Computed values

When a (110) slab of tetragonal AgNi2Si in P4/mmm, #123 (d_slab = 3.9 Å) is calculated with r2SCAN, the mean density of states in a window of roughly ±0.2 eV centred on EF is 0.585 states/eV per atom.
We ran r2SCAN+rVV10 with HSE06 band edges on the CuAlTe2(110) [I-42d]/InP(110) [F-43m] interface and found that its valence band offset (CuAlTe2 relative to InP) is 0.41 eV.
When cubic VCaK2F6 in Fm-3m, #225 is calculated with r2SCAN+U, the closest V–F contact distance is 2.07 angstrom, the closest Ca–F contact distance is 2.20 angstrom and the closest K–F contact distance is 3.02 angstrom.
We ran HSE06@PBE on a (100) slab of monoclinic TeSe5 in C2, #5 (d_slab = 10.5 Å) and found that its calculated smallest direct gap is 1.499 eV.
We ran r2SCAN+rVV10 on orthorhombic ZrCuCsSe3 in Cmcm, #63 and found that its electron DOS effective mass is 1.9 m_0, its conduction-band effective DOS at 300 K is 6.7e+19 cm⁻³, its spacing of the two lowest CBs is 0.00 eV, its mh is 0.47 m_0, its hole density-of-states effective mass is 0.86 m_0 and its effective density of states at the valence band edge at 300 K is 2e+19 cm⁻³.
We ran PBEsol-1/2 on O 2p on plattnerite (lead(IV) oxide) (shells: O 2p) and found that its direct-gap offset Eg,dir − Eg from PBEsol-1/2 on the oxygen 2p shell is 0.00 eV.
When silicon on the boron site (Si(B)) in hexagonal Sr3SbBO3 in P6_3/mmc, #194 is calculated with r2SCAN with HSE06 band edges, the no-phonon line energy for hole trapping by the defect in charge state -1 is 1.66 eV, the lattice reorganization energy λ (h⁺ capture, initial q = -1) is 0.72 eV, the mean phonon energy ħω for hole capture at q = -1 is 54 meV, the classical barrier ΔEb for non-radiative hole capture in the -1 charge state is 0.30 eV, the emission peak energy for radiative hole capture in charge state -1 is 0.93 eV and the emission FWHM at 300 K for hole capture in charge state -1 is 0.53 eV.
We ran r2SCAN on a single silver impurity atom in orthorhombic CoHf3 in Cmcm, #63 and found that its Ag solution enthalpy is 0.51 eV, its Ag solution enthalpy at saturation is 0.83 eV and its volume change per Ag solute atom is 7.5 Å^3.
We ran HSE06 on F on O's site next to interstitial O in hexagonal La2O3 in P-3m1 (remark: the host may rearrange around F_O–O_i(+1); F_O–O_i(-1) has rearranged away from the named sites) and found that its (+1/-1) transition level above the valence band is 1.67 eV and its (+1/-1) transition level below the conduction band is 3.64 eV.
When orthorhombic V2MgO5 in Cmcm, #63 is calculated with HSE06, the calculated energy band gap is 3.81 eV.
When rhombohedral RhNi2Sc4 in R-3m, #166 is calculated with r2SCAN, the reflection dip wavelength λ_dip is 400 nm and the reflectivity at the dip is 38 %.
We ran HSE06+D3 on Bi2Se2IBr in Pm and found that its shortest I–neighbor distance in the first coordination shell is 3.228 angstrom and its longest I–neighbour distance in the first coordination sphere is 3.302 angstrom.
We ran BLYP+D3(BJ) on a (100) slab of tetragonal NaRbO in P4/nmm, #129 (d_slab = 10.1 Å) (remark: doubtful: it includes the strain energy of another functional's geometry) and found that its surface energy γ is 0.97 J m-2.
We ran r2SCAN on orthorhombic iridium(IV) sulfide (IrS2) in Pnma, #62 and found that its SOC-corrected cohesive energy is 4.60 eV/atom. Experiment gives it a cohesive energy of 4.77 eV per atom.
We ran r2SCAN on trigonal ZnCdSe2 in P3m1, #156 and found that its mean atomic volume is 25.7 Å3/atom.
We ran r2SCAN + SOC on holes in ScInF6 in R-3 (remark: The holes are so heavy that they may hop rather than move in bands, which the calculation assumes) and found that its maximum PF/τ at 300 K is 18 ×10¹⁰ W/(m K² s), its maximum PF/τ at 600 K is 17 ×10¹⁰ W/(m K² s) and its maximum PF/τ at 900 K is 16 ×10¹⁰ W/(m K² s).
We ran r2SCAN+rVV10 on C8H20AgBiI5N in P-1 and found that its effective mass of holes at 13° to the a-axis is 1.7 m_0 and its mh* (13° from c*) is 4.8 m_0.
When zinc on the copper site (Zn(Cu)) in tetragonal SnMgCu2Te4 in I-4, #82 (Wyckoff position 2a (0, 0, 0)) is calculated with HSE06, the (+1/0) donor level above the valence band is 0.69 eV and the (+1/0) donor level below the conduction band is 0.02 eV.
We ran r2SCAN with HSE06 band edges on fluorine on the oxygen site (F(O)) in orthorhombic AlTlSiO4 in Pnma, #62 (direct coordinates 0.01 0.25 0.56, Wyckoff symbol 4c) (remark: further charges may be stable) and found that its (+1/-1) transition level above the valence band is 4.75 eV and its (+1/-1) transition level below the conduction band is 0.07 eV.
We ran r2SCAN+rVV10 on Tl2CeAg2S4 in C2/m and found that its conduction-band effective mass is 39.00 m_0.
We ran r2SCAN with HSE06 band edges on the AgZn/AlN(0001) interface (remark: this method failed its lab check) and found that its electron barrier height is 2.21 eV and its hole barrier height is 3.40 eV.
When tetragonal Al2Y3Cd in P4/mmm, #123 is calculated with r2SCAN, the mean density of states in a window of roughly ±0.4 eV centred on EF is 0.492 states/eV per atom.
We ran r2SCAN+U on juangodoyite Na2CuC2O6 in P2_1/c, #14 and found that its magnetization is 0.092 T.
We ran AM05 on orthorhombic Ru3HfSc2Si3 in Amm2, #38 and found that its mean density of states in a window of roughly ±0.2 eV centred on EF is 0.359 states/eV per atom.